Computed values

HfO₄W (Cmmm) by OFR2 -> conventional cell volume 142.2 Å³, number of atoms in the cell 12
HgMgSe₂ (P3m1) by WC -> conventional cell volume 113.3 Å³, number of formula units Z 1
VPdGa (P-62m) by HSE06 -> conventional cell volume (Z = 3) 137.1 Å³, volume per atom 15.24 Å³
Ti3Sn (Pm-3n) by r²SCAN -> conventional cell volume (Z = 2) 142.9 Å³
K2PdH2 (I4/mmm) by r²SCAN -> conventional cell volume (10 atoms) 206.3 Å³
PtRu₂ (Immm) by r²SCAN+D3(BJ)-ATM -> conventional cell volume 84.12 Å³, number of atoms in the cell 6
ClCuHgSe (Pbam) by r²SCAN+D4 -> conventional cell volume (Z = 4) 374.9 Å³
Ca4SSe3 (P4/mmm) by r²SCAN -> conventional cell volume (8 atoms) 203.1 Å³